Simulation summary

Task: estimate the r²SCAN+rVV10 result for monolayer In2Se3-tet stacked on monolayer SnSb2Te4.
Answer: interlayer adhesion energy 13.29 meV Å⁻², interface spacing 3.59 Å and interface dipole 0.008 eV

Q: What does r²SCAN+rVV10 give for monolayer HfSSe stacked on monolayer MoS2?
A: The interlayer adhesion energy is 15.8 meV Å⁻², the interface spacing is 3.42 Å and the interface dipole is 0.00183 eV.

Task: estimate the r²SCAN+rVV10 result for HfS2 on GaS.
Answer: interlayer adhesion energy 13.36 meV Å⁻², interface spacing 3.359 Å and interface dipole 0.069 eV

Task: estimate the r²SCAN+rVV10 result for monolayer ZnPS3 stacked on monolayer GeSe.
Answer: interlayer adhesion energy 16.5 meV Å⁻², interface spacing 3.41 Å and interface dipole -0.0787 eV

Q: What does r²SCAN+rVV10 give for Bi2Te2Se on GeH?
A: The interlayer adhesion energy is 8.76 meV Å⁻², the interface spacing is 2.82 Å and the interface dipole is 0.000359 eV.

Q: What does r²SCAN+rVV10 give for BiOI on MoSi2N4?
A: The interlayer adhesion energy is 15.38 meV Å⁻², the interface spacing is 3.52 Å and the interface dipole is 0.048 eV.